Computed values

We ran r2SCAN on K3CaMg2H9 [P-3m1] and found that its minimum Mg–H interatomic distance is 1.95 Å, its minimum Ca–H interatomic distance is 2.21 Å and its minimum K–H interatomic distance is 2.86 Å.
When LaYO4 [Cm, #8] is calculated with PBEsol's bands and phonons, by Fröhlich's formula, the Fröhlich coupling constant α of the more strongly coupled carrier is 3.8.
We ran r2SCAN on CuPd3Fe [Cmcm, #63] and found that its elastic constant C44 is 97.6 GPa, its elastic constant C55 is 82.1 GPa and its elastic constant C66 is 96.5 GPa.
When Al24MnCr [C2/m, #12] is calculated with r2SCAN, the formation energy is -0.06 eV per atom.
When the ordered inverse spinel zinc orthostannate(110) surface [P4_122, #91] (terminated by half a plane of Zn, with ZnO beneath) is calculated with r2SCAN, the outward relaxation of surface Zn atoms relative to the slab center is -0.72 Å.
When iron disilicide [Fm-3m, #225] is calculated with r2SCAN, the bulk modulus B is 150 GPa. Experiment gives FeSi2 (Cmce) a bulk modulus of 243.5 GPa.
When antimony sulfide [P2_1/m, #11] is calculated with r2SCAN+D4, the onset of the high-absorption region (α ≥ 10/μm) is 1.603 eV, the 589 nm reflectivity is 47.07 %, the refractive index n (λ = 589 nm) is 4.545, the k at 589 nm is 1.898, the refractive index n (λ = 193 nm) is 1.285 and the k at 193 nm is 1.943. Experimentally, Sb2S3 (Pnma) has a refractive index of 3.308 (at 1550 nm, crystalline state, ellipsometry).
When Cu2RuMgY4 [R-3m, #166] is calculated with r2SCAN, the DOS at the Fermi level is 0.70 per eV per atom.
When Mg3Cs2I8 [C2/m, #12] is calculated with r2SCAN+rVV10, the energy above the ground-state hull is 65 meV per atom, the cohesive energy (E_coh) is 2.79 eV per atom, the ρ is 3.98 g cm⁻³ and the SOC-corrected formation energy is -1.338 eV per atom.
When the indium 3d5/2 core state in luzonite-type In0.25Ga0.75P is calculated with HSE06, the BE relative to the VBM is 441.02 eV.
We ran r2SCAN+rVV10 on ZnBeTe2 [Pmn21] and found that its formation energy is -0.48 eV per atom.
When CrYF6 [Fm-3m, #225] is calculated with r2SCAN+U, the mean Bader charge on yttrium atoms is 2.44 e, the mean Bader charge on chromium atoms is 2.11 e and the mean Bader charge on fluorine atoms is -0.76 e.